Simulation summary

A (103) slab of Ba3Fe4Pd2As6 (space group I4/mmm, No. 139) was studied in r2SCAN, where its work function equals 4.33 eV.

a cubic Pd3Sn (100)/orthorhombic In4Se3 (010) junction was studied in r2SCAN+rVV10, where its smallest cross-interface atomic separation equals 2.54 Å and its interface dipole equals 0.75 eV.

Within r2SCAN+rVV10, Sc3SbTe2 (space group R-3m, No. 166) is found to have a width of the photon-energy interval showing hyperbolic behaviour of 0.00 eV, a C*ab of 7, a lightness L* of 62, a CIE a* of 6, a yellowness (b*) of -3 and a minimum plasma frequency over polarization directions of 3.16 eV.

Within r2SCAN+U, wolframite-type manganese molybdate is found to have a mean onsite force constant of the manganese atoms of 135 N/m, a mean onsite force constant of the molybdenum atoms of 671 N/m and a mean onsite force constant of the oxygen atoms of 227 N/m.

Within r2SCAN+rVV10, amorphous arsenic-antimony-phosphorus-sulfur (50 at.% As, 9 at.% Sb, 9 at.% P and 32 at.% S) (remark: a learned potential made the glass; this method failed its lab check; its conductivities tend to be low) is found to have a κAF(600 K) of 0.167 W m⁻¹ K⁻¹.

Within DD-RSH-CAM, indium on the zinc site (In(Zn)) in cubic zinc indium sulfide (remark: further charges may be stable) is found to have a (+/-) charge transition level above the VBM of 2.69 eV and a (+/-) charge transition level below the CBM of 0.08 eV.

Within r2SCAN, RhHf3S6 (space group R-3, No. 148) is found to have a 15 component of the elastic stiffness tensor in Voigt notation of -7.7 GPa.

Within HSE06, Si migration by the interstitial mechanism in ZnS (zinc-blende, charge +4) (remark: In r2SCAN a form with the displaced host atom further from the guest, or the host further rearranged, lies up to 0.5 eV below the lowest compact form; this method missed its lab check) is found to have a 3D migration barrier of 2.35 eV.